DFT results

## Y10Al3Sb3 (space group P-62m)
r2SCAN meta-GGA results
K_0: 64 GPa

## Sn2Pt2S7Te (space group Cm)
DFT (PBEsol) results
K_0: 43 GPa

## tetragonal V2CrMn (space group P4/mmm)
DFT (PBEsol) results
K_0: 253 GPa

## CaBi2Al2O7 (space group R32)
r2SCAN meta-GGA results
K_0: 65 GPa

## trigonal NbMn8Ni3 (space group P3m1)
r2SCAN meta-GGA results
remark: doubtful
K_0: 48 GPa

## triclinic Gd3Y5O12 (space group P1)
r2SCAN meta-GGA results
K_0: 146 GPa

## monoclinic Hf2Ta4C3P3 (space group C2/c)
r2SCAN meta-GGA results
K_0: 232 GPa

## Ba3Sn2 (space group P43212)
r2SCAN meta-GGA results
K_0: 28 GPa

## tetragonal K5CuO2Te (space group P4/mmm)
DFT (PBEsol) results
K_0: 25 GPa

## orthorhombic Ba2SrBi2 (space group Cmc21)
r2SCAN+rVV10 results
K_0: 20 GPa

## WF5 (space group C2/c)
r2SCAN+U+rVV10 results
K_0: 24 GPa

## tetragonal LiCuMnGeO4 (space group I-4)
r2SCAN+U results
K_0: 99 GPa

## KHCl2 (space group R-3m), on the lattice of KHBr2
r2SCAN meta-GGA results
K_0: 4 GPa

## Sc6CuSn2 (space group P-62m)
r2SCAN meta-GGA results
K_0: 73 GPa

## tetragonal CoInSn (space group P4/mbm), 1 + 1 superlattice
MACE-MPA-0 (machine-learned potential) results
K_0: 89 GPa

## tetragonal WPt4 (space group I4/m)
r2SCAN meta-GGA results
K_0: 297 GPa

## Bi3AsTe3 (space group P21/m)
r2SCAN+D4 results
K_0: 32 GPa

## orthorhombic Gd3MoO7 (space group P212121)
r2SCAN+U results
K_0: 125 GPa

## orthorhombic NaYFe2C4 (space group Amm2)
r2SCAN meta-GGA results
K_0: 85 GPa

## TiWN2 (space group Pnma)
r2SCAN meta-GGA results
K_0: 316 GPa

## trigonal MnSi35C36 (space group P3m1)
r2SCAN meta-GGA results
K_0: 225 GPa

## orthorhombic Ta5V5Ru2 (space group Pmmm), 1 + 1 superlattice
PET-MAD-S 1.6 (machine-learned potential) results
K_0: 178 GPa

## rhombohedral ZnS (space group R3m)
r2SCAN meta-GGA results
K_0: 78 GPa
measured: ZnS (sphalerite, F-43m): bulk modulus 76.5 GPa (isothermal)

## monoclinic Sr2GaSbP (space group P21/m)
r2SCAN+rVV10 results
K_0: 36 GPa

## orthorhombic TlPb2Se3 (space group Immm)
r2SCAN+rVV10 results
K_0: 50 GPa

## rhombohedral In2AlMoO6 (space group R3)
r2SCAN+U results
K_0: 196 GPa

## orthorhombic LiH2PO3 (space group Pna21)
r2SCAN meta-GGA results
K_0: 31 GPa

## tetragonal Zr4AgGa (space group I422)
DFT (PBEsol) results
K_0: 116 GPa

## rhombohedral SrMgSbCl (space group R-3m)
r2SCAN+rVV10 results
K_0: 41 GPa

## monoclinic Ba4Ge5Si2 (space group P2/m)
r2SCAN meta-GGA results
K_0: 44 GPa

## hexagonal Mg2Ge (space group P63/mmc)
r2SCAN meta-GGA results
K_0: 56 GPa
measured: Mg2Ge (Fm-3m): bulk modulus 54.6 GPa (Voigt average from measured stiffnesses)

## NbAu2Co (space group P4/mmm), on the lattice of NbIr2Co
HSE06 hybrid DFT results
remark: doubtful
K_0: 362 GPa